Calculated properties

Calculations on Ag4Au4Ga [I4/mmm, tetragonal] with r2SCAN yield a unit cell volume (Z = 2) of 309.6 Å³ and a volume per atom of 17.20 Å³.
With SevenNet-0 (machine-learned potential), we obtain for KScC2O6 [R-3] a cell volume V (hexagonal axes) of 403.2 Å³ and a number of atoms in the cell of 30.
Calculations on Ti2VB6 [P6/mmm, hexagonal] with r2SCAN yield a volume of the unit cell (Z = 1) of 74.25 Å³.
Calculations on Mg2Zn2Se3Te [Pm, monoclinic] with LDA yield a cell volume of 202.3 Å³ and a number of formula units Z of 1.
With r²SCAN+SOC, we obtain for TaVMo [P4/nmm, tetragonal] a conventional cell volume (6 atoms) of 93.70 Å³.
With HSEsol, we obtain for AgAl3As2Te2 [P-4m2, tetragonal] a volume of the unit cell of 207.7 Å³ and a number of formula units Z of 1.
Calculations on Rb3CuZrS4 [P2/c] with r2SCAN yield a unit cell volume of 572.8 Å³ and a number of formula units Z of 2.
With MEAM (force field), we obtain for wurtzite AlN [P63mc] a unit cell volume (4 atoms) of 41.76 Å³.
With PET-OMat-S+D3(BJ) (machine-learned potential), we obtain for BeZn2S2Se [P3m1] a unit cell volume of 111.7 Å³ and a number of atoms in the cell of 6.
Calculations on Ag3B6O10I [Pnma, orthorhombic] with r2SCAN yield a unit cell volume (80 atoms) of 1052 Å³.
With r2SCAN, we obtain for Gd2Ni2In [Cmmm, orthorhombic] a unit cell volume of 207.0 Å³ and a number of atoms in the cell of 10.
With r²SCAN+U, we obtain for MnVO4 [Cmcm] a cell volume (24 atoms) of 287.8 Å³.